First-principles data

At the r²SCAN level, Np2 O5 Se2 Zr2 in I4/mmm, No. 139 shows a net spin moment of 0.73 μB per atom.
According to r²SCAN, Cu1 Hf1 Pd1 Zr1 in Amm2, No. 38 has a DOS at EF of 0.70 per eV per atom.
At the r²SCAN level, Ba1 Rh3 Si2 in P6/mmm, No. 191 shows a volume-normalized absorption cross section of a small nanosphere in water (400–700 nm) of 22 μm²/μm³ and a volume-normalized absorption cross section of a small nanosphere in water (700–1350 nm) of 5.6 μm²/μm³.
According to r²SCAN, ZrSn2 in Fddd (remark: metallic, and in good metals electrons carry most of the heat) has an electronic thermal conductivity LσT at 300 K (Wiedemann–Franz) of 47 W/(m K), a ratio of bulk to shear moduli (K/G) of 1.57, a compressional wave velocity of 4.69 km s⁻¹, a transverse speed of sound of 2.76 km s⁻¹, an average acoustic velocity of 3.06 km s⁻¹, a Debye temperature (ΘD) of 321 K and a κ_min of 0.71 W/(m K).